Hg2STe (P63mc)
functional: PBEsol
volume of the conventional unit cell: 239.6 Å³
number of formula units Z: 2

ZnAu2Br4 (Ima2)
functional: r²SCAN
volume of the conventional unit cell: 886.8 Å³
number of atoms in the cell: 28

Sr$_{3}$AsP (P3m1, no. 156)
functional: optB88-vdW
remark: doubtful: it relaxed to a cell whose proportions differ from the given one's by over 8%
volume of the conventional unit cell: 164.2 Å³
number of atoms in the cell: 5
volume per atom: 32.84 Å³

Ta2WMo5 (I4/mmm)
functional: r²SCAN
volume of the conventional unit cell: 258.7 Å³
number of atoms in the cell: 16
volume per atom: 16.17 Å³

AgCu$_{2}$Al (R3m, no. 160)
functional: EAM (force field)
volume of the conventional unit cell (hexagonal axes, 12 atoms): 175.4 Å³
volume per atom: 14.61 Å³

Rh$_{5}$Sn (Cmmm, no. 65)
functional: LDA
volume of the conventional unit cell (12 atoms): 169.7 Å³
volume per atom: 14.14 Å³

Fe$_{6}$TeSe$_{5}$ (R32, no. 155)
functional: PBE
volume of the conventional unit cell (hexagonal axes): 636.2 Å³
number of atoms in the cell: 36

alpha-manganese molybdate
functional: SCAN
volume of the conventional unit cell: 672.5 Å³
number of formula units Z: 8